With r2SCAN, we obtain for rhombohedral Sr₂STe (R3m, No. 160) a unit cell volume (hexagonal axes) of 391.8 Å³ and a number of formula units Z of 3.
Calculations on tetragonal Nb₃Se₁₂I (P4/mnc, No. 128) with PET-OMat-S (machine-learned potential) yield a unit cell volume (64 atoms) of 1885 Å³.
With r2SCAN, we obtain for α-WO₃ (P4/nmm, No. 129) a unit cell volume of 111.5 Å³ and a number of atoms in the cell of 8.
Calculations on orthorhombic SrKF₃ (Pnma, No. 62) with r2SCAN yield a unit cell volume of 377.4 Å³ and a number of atoms in the cell of 20.
Calculations on trigonal TiSi₄C₅ (P3m1, No. 156) with r2SCAN yield a unit cell volume of 108.7 Å³, a number of atoms in the cell of 10 and a volume per atom of 10.87 Å³.
With r2SCAN, we obtain for orthorhombic AuSmAs₂ (Pnma, No. 62) a unit cell volume (Z = 4) of 342.1 Å³ and a volume per atom of 21.38 Å³.
With HSE06, we obtain for monoclinic CdAg₂GeSe₃Te (Cm, No. 8) a unit cell volume of 448.1 Å³ and a number of atoms in the cell of 16.
Calculations on W4Mo4Cr (Fmmm) with r2SCAN yield a unit cell volume of 553.0 Å³ and a number of formula units Z of 4.
Calculations on Na2SiGeH6 (Pm) with MACE-MPA-0+D3(BJ) (machine-learned potential) yield a unit cell volume of 130.1 Å³ and a number of formula units Z of 1.
With PET-OMAD-S (machine-learned potential), we obtain for tetragonal Nb₃Ta₂Ti (P4/mmm, No. 123) a unit cell volume (6 atoms) of 104.1 Å³ and a volume per atom of 17.36 Å³.
Calculations on orthorhombic HgNdRbTe₃ (Cmcm, No. 63) with r²SCAN+rVV10 yield a unit cell volume (Z = 4) of 865.2 Å³.
Calculations on Au5Al (Pmmn) with PBEsol yield a unit cell volume of 199.4 Å³ and a number of atoms in the cell of 12.
Calculations on Ti7Ta5Pd16 (P4/mmm) with r2SCAN yield a unit cell volume (28 atoms) of 440.2 Å³.
Calculations on half-Heusler MgNaP with r2SCAN yield a unit cell volume (12 atoms) of 252.0 Å³ and a volume per atom of 21.00 Å³.
With r2SCAN, we obtain for tetragonal IrCoTa₄ (I422, No. 97) a unit cell volume (12 atoms) of 196.3 Å³ and a volume per atom of 16.36 Å³.
Calculations on monoclinic LiN₃ (C2/m, No. 12) with vdW-DF3-opt2 yield a unit cell volume of 84.40 Å³ and a number of atoms in the cell of 8.
With r2SCAN, we obtain for RbAg2NbS4 (C2/m) a unit cell volume of 869.1 Å³ and a number of atoms in the cell of 32.
With r2SCAN, we obtain for monoclinic ordered CuBSe₁.₅S₀.₅ (C2, No. 5) a unit cell volume of 258.1 Å³ and a number of atoms in the cell of 16.
With PBEsol, we obtain for rhombohedral Zn₃CdMg₃O₇ (R3m, No. 160) a unit cell volume (hexagonal axes) of 522.3 Å³ and a number of formula units Z of 3.
With HSE06, we obtain for CsCl-type GaCo a unit cell volume (Z = 1) of 22.89 Å³.
Calculations on KMnCl3 (Pnma) with r²SCAN+U yield a unit cell volume of 493.2 Å³ and a number of atoms in the cell of 20.
Calculations on rhombohedral In₄ZnP₄Te (R3m, No. 160) with PBEsol yield a unit cell volume (hexagonal axes) of 776.5 Å³ and a number of formula units Z of 3.
With SG4, we obtain for Ta2GaC MAX phase (P63/mmc) a unit cell volume of 112.0 Å³ and a number of formula units Z of 2.
Calculations on NaLiGeO3 (Cc) with PBE yield a unit cell volume of 305.3 Å³ and a number of formula units Z of 4.